DFT results

We ran DFT (PBEsol) on cubic MgTiRuIr (F-43m) (under biaxial strain of +1% in the (111) plane) and found that its lowest optical phonon at the zone centre (negative if imaginary) is 155.1 cm⁻¹.

We ran DFT (PBEsol) on HfZrN (P3m1) and found that its density of states within about 0.2 eV of the Fermi level is 0.932 states/eV per atom, its mean Fermi velocity is 2.726 10⁵ m/s, its shear modulus (Hill average) is 63.57 GPa, its Young's modulus (Hill average) is 169.5 GPa, its elastic constant C11 is 332.0 GPa and its elastic constant C12 is 69.12 GPa.

We ran DFT (r2SCAN) on tetragonal La2ScZnO (P4/mmm) and found that its interband ε2 (0.5 eV) is 43, its interband ε2 (0.75 eV) is 33, its interband ε2 (1 eV) is 33, its interband ε2 (1.25 eV) is 25, its interband ε2 (1.5 eV) is 20 and its interband ε2 (2 eV) is 24.

When orthorhombic FrTl2F7 (Cmmm) is calculated with DFT (r2SCAN), the electrons per atom (filled shells, Tl 6s) is 0.6, the band centre from the valence band top (filled shells, Tl 6s) is -4.45 eV, the electrons per atom (filled shells, Tl 6p) is 0.5, the band centre from the valence band top (filled shells, Tl 6p) is -2.32 eV, the electrons per atom (filled shells, F 2p) is 5.6 and the band centre from the valence band top (filled shells, F 2p) is -1.29 eV.

When trigonal KNbMoO6 (P3) is calculated with r2SCAN shifted to the HSE06 gap, the refractive index at long wavelengths is 2.00, the electronic permittivity is 4.00, the refractive index at 589 nm is 2.06, the birefringence at long wavelengths is 0.272, the birefringence at 589 nm is 0.307 and the Abbe number is 23.

When tetragonal Sc2VPt9 (P4/mmm) is calculated with DFT (r2SCAN), the resistivity times mean free path along worst axis is 19.5 ×10⁻¹⁶ Ω m² and the spin polarisation of current is -2 %.

We ran r2SCAN+rVV10 on monoclinic TaWSe4 (Pm) and found that its elastic constant (C46) is 3.3 GPa.

When orthorhombic V4SiC2 (Cmcm) is calculated with anisotropic Eliashberg theory in r2SCAN, the superconducting temperature by anisotropic Eliashberg theory in r2SCAN is 0.4 K.

When rhombohedral Na3Y3HfS8 (R-3m) is calculated with r2SCAN shifted to the HSE06 gap, the refractive index at long wavelengths is 2.25, the electronic permittivity is 5.07, the refractive index at 589 nm is 2.37, the birefringence at long wavelengths is 0.155, the birefringence at 589 nm is 0.197 and the Abbe number is 13.

When n-type carriers in tetragonal NaAuF4 (I4/mcm) is calculated with r2SCAN+SOC, the Seebeck coefficient at 300 K (doping 1e+18 per cm³) is -754 μV/K, the Seebeck coefficient at 300 K (doping 1e+19 per cm³) is -556 μV/K, the Seebeck coefficient at 300 K (doping 1e+20 per cm³) is -358 μV/K and the Seebeck coefficient at 300 K (doping 1e+21 per cm³) is -164 μV/K.

When orthorhombic Sc2AgZn (Pmma) is calculated with DFT (r2SCAN), the bulk modulus is 85 GPa.

We ran DFT (PBEsol) on tetragonal CsRbCa2Sb2 (P4mm) (with the lattice vectors of CsRbCa2Bi2) and found that its lowest optical phonon at the zone centre (negative if imaginary) is 41.22 cm⁻¹, its mean electronic relative permittivity is 6.307, its long-wavelength refractive index (mean over directions) is 2.511 and its birefringence (extraordinary less ordinary index) is -0.159.

When monoclinic CaGe4O9 (C2) is calculated with hybrid DFT (HSE06), the formation energy is -1.94 eV per atom.

When La substituting for W (site 2 of 2) in monoclinic WO3 (P21/c) (1 in 8) is calculated with DFT (r2SCAN) (remark: doubtful), the lattice constant a is 7.893 Å, the lattice constant c is 10.69 Å and the change in volume per atom is 5.613 %.

We ran r2SCAN with HSE06 band edges on Co on W's site in Bi2W2O9 (Pbcn) (remark: further charges may be stable) and found that its transition level above valence band (+2/+1) is 1.05 eV, its transition level below conduction band (+2/+1) is 2.51 eV, its transition level above valence band (+1/-2) is 1.17 eV, its transition level below conduction band (+1/-2) is 2.40 eV, its transition level above valence band (-2/-3) is 1.62 eV and its transition level below conduction band (-2/-3) is 1.94 eV.

When β-Sr2SiO4(10-1) surface (P21/c) is calculated with DFT (r2SCAN), the surface semilocal ionisation energy is 5.64 eV and the surface semilocal electron affinity is 0.28 eV.